{"formula": "rhombohedral Tl2HgGeBr6", "sg": "#146", "case": "Pt atom occupying a Tl lattice site (Pt_Tl) (site 1 of 2), sublattice concentration 1/6", "xc": "DD-RSH-CAM", "computed HOMO-LUMO energy gap ΔEHL [eV]": 1.519, "total spin moment per cell [Bohr magnetons]": 1, "max. atomic spin moment ms [Bohr magnetons]": 0.543}